| crystal | symmetry | functional | remark | undoped Seebeck coefficient with scattering by density of states (600 K) [μV/K] | undoped Seebeck coefficient with scattering by density of states (900 K) [μV/K] |
|---|---|---|---|---|---|
| Ba2Sb2O2Se3 | C2/m | r²SCAN + spin-orbit coupling | The undoped crystal's own electrons and holes change the coefficient by 10 μV/K or more up to 10¹⁸ per cm³ at 900 K, and the second set's often at heavier doping and lower temperature too. Those values hang on the gap, and on giving electrons and holes the same relaxation time. r2SCAN usually makes a gap too narrow. HSE06 gives these bands a gap of 1.39 eV | 346 | 109 |